[r²SCAN+rVV10] Th3P4-type U3Sb4: formation energy = -0.6 eV atom⁻¹ [expt.: formation enthalpy = -451.9 kJ/mol (298.15 K, direct reaction calorimetry)]